We ran mBJ on ScTiNO2 [I212121] and found that its calculated smallest direct gap is 2.575 eV.

When CdHg3Zn4S8 [P3m1] is calculated with TASK, the calculated smallest direct gap is 1.336 eV.

We ran HSE on Cu3N [Pm-3m] (+0.8% biaxial strain in the (110) plane) and found that its calculated smallest direct gap is 1.648 eV. In the lab, Cu3N (Pm-3m) shows a smallest direct gap of 2.15 eV (film, deposited in pure N2 at 5.0 Pa, Tauc plot).

We ran HSEsol on the (110) face of BeCdSe2 [#122] (slab thickness = 4.0 Å) and found that its calculated smallest direct gap is 3.579 eV.

When Hf2SnS6 [#164] (external pressure of 1.5 GPa) is calculated with r2SCAN+D3(BJ), the calculated smallest direct gap is 2.025 eV.

We ran HSE on pyrite-type MgSe2 and found that its calculated smallest direct gap is 2.891 eV.

When C13H6F4O4Se [P212121] is calculated with DD-RSH-CAM, the calculated smallest direct gap is 5.189 eV.

When Cd3Hg3Se2Te4 [Cm] (+2.4% uniaxial strain along [010]) is calculated with HSE, the calculated smallest direct gap is 0.616 eV.

We ran LDA on K2TeBr4I2 [#87] and found that its calculated smallest direct gap is 2.027 eV.

When the (010) face of Mg2CdHgSe4 [#8] (slab thickness = 8.6 Å) is calculated with r²SCAN, the calculated smallest direct gap is 2.126 eV.

When calcium monotelluride [#216] is calculated with WC, the calculated smallest direct gap is 2.984 eV.

When Mg2TiO4 [P-3m1] is calculated with RS-DDH, the calculated smallest direct gap is 7.248 eV.